{"compound": "MgZn3Se4", "space_group": "Pm", "method": "DFT-HSE06", "lowest q = 0 optical phonon frequency ν_opt (minus sign if imaginary) [cm⁻¹]": 53.36}
{"compound": "Y3GaO6", "space_group": "Cmc21", "method": "DFT-HSE06", "bulk modulus K at the HSE06 level [GPa]": 148, "shear modulus calculated with the HSE06 hybrid functional [GPa]": 69, "E (HSE06) [GPa]": 178}
{"compound": "monoclinic CoI2O6", "space_group": "P2_1, No. 4", "method": "DFT-HSE06", "magnetization M [μ_B/atom]": 0.33}
{"compound": "ZrPdSn", "space_group": "P63mc", "method": "DFT-HSE06", "remark": "doubtful: it includes the strain energy of another functional's geometry", "energy difference ΔE with respect to the F-43m phase [meV/atom]": 64.57}
{"compound": "La4Ru2Ag", "space_group": "Cc", "method": "DFT-r2SCAN", "DOS at the Fermi level [per eV per atom]": 0.60}
{"compound": "rhombohedral RhBa8P3Br4", "space_group": "R-3m, No. 166", "method": "r²SCAN+rVV10", "E_hull [meV/atom]": 0.0, "cohesive energy of the solid [eV per atom]": 4.18, "theoretical density [g/cm³]": 4.64}
{"compound": "CaGeN2(110) (I-42d) on TeO2(110) (P4_12_12)", "method": "r²SCAN+rVV10 with HSE06 band edges", "valence band offset Ev(CaGeN2) − Ev(TeO2) [eV]": 1.59, "conduction band offset Ec(CaGeN2) − Ec(TeO2) [eV]": 1.47}
{"compound": "monoclinic BiBaO2F", "space_group": "P2_1/m, No. 11", "method": "r²SCAN shifted to the HSE06 gap", "n∞": 1.85, "high-frequency relative permittivity": 3.43, "index of refraction at 589 nm": 1.90, "double refraction at long wavelengths": 0.111, "birefringence at a wavelength of 589 nm": 0.130, "Abbe number Vd": 23}
{"compound": "cubic Ga4Ni4Ca3", "space_group": "I-43m, No. 217", "method": "DFT-r2SCAN", "magnitude of e²qQ/h at the Ni site [MHz]": 2.47, "frequency of the uppermost Ni NQR line [MHz]": 1.24, "principal component of the electric field gradient at the gallium site [×10²¹ V/m²]": -9.70, "η of the EFG at Ga": 0.00, "magnitude of e²qQ/h at the Ga site [MHz]": 40.1, "frequency of the uppermost Ga NQR line [MHz]": 20.0}
{"compound": "orthorhombic Ni3PtFe", "space_group": "Cmcm, No. 63", "system": "constrained to the FeCoNi3 lattice", "method": "DFT-PBEsol", "magnetization M [μ_B/atom]": 0.96}
{"compound": "monoclinic SnPbSSe", "space_group": "Cm, No. 8", "method": "DFT-PBEsol", "V/N [Å³/atom]": 25.6}
{"compound": "monoclinic ordered TlI0.75Br0.25", "space_group": "P2/c, No. 13", "method": "r²SCAN+rVV10", "E_hull [meV/atom]": 28, "cohesive energy of the solid [eV per atom]": 2.66, "theoretical density [g/cm³]": 6.55, "formation energy E_f calculated with spin–orbit coupling (SOC) [eV per atom]": -0.669}
{"compound": "ZrN(100) (Fm-3m) deposited on RbHoS2(10-11) (R-3m)", "method": "r²SCAN+rVV10", "remark": "this method failed a lab check: work of separation", "work of separation W_sep [J/m^2]": 0.49}
{"compound": "hexagonal CdSe", "system": "Ag interstitial (Ag_i)", "method": "a hydrogen-like model (on r²SCAN's band mass)", "remark": "a hydrogen-like estimate", "donor depth below Ec [eV]": 0.02, "distance of the deepest charge transition level from the closer band edge [eV]": 0.02}
{"compound": "monoclinic Ir7Co4Fe", "space_group": "P2/m, No. 10", "method": "DFT-PBEsol", "magnetization M [μ_B/atom]": 0.44}
{"compound": "monoclinic TiZr2Pb3O9", "space_group": "Cm, No. 8", "system": "holes", "method": "HSE06 + spin-orbit coupling", "(S²σ/τ)_max at T = 300 K [×10¹⁰ W/(m K² s)]": 11, "(S²σ/τ)_max at T = 600 K [×10¹⁰ W/(m K² s)]": 27, "(S²σ/τ)_max at T = 900 K [×10¹⁰ W/(m K² s)]": 40}